First-principles data

At the r2SCAN+rVV10 level, trigonal GaB5N5P [P3m1] shows a volume of the conventional unit cell (Z = 1) of 120.3 Å³. At the DFT-PBE level, cubic Rb2AgTiF6 [Fm-3m] shows a unit cell volume of 704.4 Å³ and a number of atoms in the cell of 40. According to SevenNet-0 (machine-learned potential), WMoCSi [Pmm2] (remark: doubtful: it relaxed to a cell whose proportions differ from the given one's by over 8%) has a unit cell volume of 52.85 Å³, a number of atoms in the cell of 4 and a volume per atom of 13.21 Å³. According to DFT-PBEsol, monoclinic CoZn3O4 [Pm] has a unit cell volume (8 atoms) of 93.40 Å³. According to DFT-r2SCAN, Nb4RhP [P4/mcc] has a unit cell volume of 196.8 Å³ and a number of atoms in the cell of 12. According to DFT-r2SCAN, trigonal Mg3Al4N6 [P-3m1] has a unit cell volume of 141.8 Å³ and a number of atoms in the cell of 13. According to DFT-r2SCAN, cubic PdCuZn2 [Fm-3m] has a volume of the conventional unit cell of 212.8 Å³, a number of atoms in the cell of 16 and a volume per atom of 13.30 Å³. According to DFT-PBEsol, monoclinic TaWRu4Ir2 [C2/m] has a unit cell volume of 227.4 Å³ and a number of formula units Z of 2. At the LDA+SOC level, tetragonal PdTl6 [P4/mmm] shows a cell volume of 176.2 Å³ and a number of atoms in the cell of 7. At the DFT-r2SCAN level, hexagonal ScLiGe [P63mc] shows a unit cell volume of 102.5 Å³ and a number of formula units Z of 2. According to SevenNet-0 (machine-learned potential), cubic strontium zirconate has a cell volume V of 73.96 Å³ and a number of atoms in the cell of 5. According to DFT-PBEsol, luzonite-type In3GaAs4 [P-43m] has a unit cell volume of 214.0 Å³ and a number of formula units Z of 1. At the DFT-HSE06 level, rhombohedral TiNb2CrN4 [R3m] (remark: doubtful) shows a unit cell volume (hexagonal axes) of 236.1 Å³, a number of formula units Z of 3 and a volume per atom of 9.839 Å³. At the RPBE level, orthorhombic LuFeO3 [Pnma] shows a conventional cell volume (Z = 4) of 230.0 Å³. According to rev-vdW-DF2, monoclinic AgBi(IO3)4 [Cc] has a unit-cell volume (144 atoms) of 2252 Å³ and a volume per atom of 15.64 Å³. At the DFT-r2SCAN level, monoclinic BePN2 [C2/m] shows a cell volume V (Z = 4) of 151.4 Å³.